Formula	Symmetry	Functional	Result
yttrium cobalt tungsten oxide (Y<sub>16</sub>CoW<sub>7</sub>O<sub>48</sub>)	P1	DFT-r2SCAN	K<sub>0</sub> 147 GPa
Ba/CdSe(000-1) Schottky junction	-	DFT-r2SCAN	interface energy -3.99 J/m2